r2SCAN+U gives Tl3NpCl6 [No. 14] an energy above hull of 33 meV/atom and a density of 5.30 g/cm³. r2SCAN+rVV10 predicts that Tl4CeY3S8 [No. 166] has an energy above hull of 5 meV/atom, a cohesive energy of 4.93 eV/atom, a density of 5.83 g/cm³ and a formation energy with spin-orbit coupling of -1.677 eV/atom. r2SCAN+rVV10 gives C7H4O3Pb [No. 14] an energy above hull of 166 meV/atom, a cohesive energy of 5.44 eV/atom, a density of 3.43 g/cm³ and a formation energy with spin-orbit coupling of -0.417 eV/atom. r2SCAN+rVV10 gives NaSc3Br8 [Cmc21] an energy above hull of 11 meV/atom, a cohesive energy of 3.97 eV/atom and a density of 3.93 g/cm³. r2SCAN+U+rVV10 predicts that CsPb2TiCl8 [No. 2] has an energy above hull of 40 meV/atom, a density of 4.19 g/cm³ and a formation energy with spin-orbit coupling of -1.661 eV/atom. r2SCAN+rVV10 predicts that Ca5Se4S [No. 71] has an energy above hull of 6 meV/atom, a cohesive energy of 4.86 eV/atom and a density of 3.62 g/cm³. r2SCAN+U gives CaCrP2O7 [No. 2] an energy above hull of 15 meV/atom and a density of 3.29 g/cm³. r2SCAN+rVV10 predicts that Rb2SrNb6Cl18 [R-3] has an energy above hull of 0.0 meV/atom, a cohesive energy of 4.41 eV/atom and a density of 3.69 g/cm³. r2SCAN+U gives CrTa2O5N [Cmmm] an energy above hull of 44 meV/atom, a density of 8.35 g/cm³ and a formation energy with spin-orbit coupling of -2.612 eV/atom. r2SCAN+rVV10 gives Na2ScNpTe4 [No. 10] an energy above hull of 17 meV/atom, a cohesive energy of 4.03 eV/atom, a density of 5.68 g/cm³ and a formation energy with spin-orbit coupling of -1.304 eV/atom. r2SCAN+U+rVV10 predicts that TlCdFe2Br8 [No. 1] has an energy above hull of 77 meV/atom, a density of 4.62 g/cm³ and a formation energy with spin-orbit coupling of -0.766 eV/atom. r2SCAN+rVV10 gives Cs3Y2PuTe6 [No. 12] an energy above hull of 1 meV/atom, a cohesive energy of 4.08 eV/atom, a density of 5.55 g/cm³ and a formation energy with spin-orbit coupling of -1.590 eV/atom.